{"compound": "monoclinic Na₂In₂SiS₆", "space_group": "Cc", "method": "r2SCAN", "pressure coefficient of the band gap dE_g/dP [meV/GPa]": 12.3, "calculated bandgap volume deformation potential α_V [eV]": -0.29, "calculated dE_g^dir/d ln V [eV]": -0.29, "hydrostatic bulk modulus [GPa]": 23.8}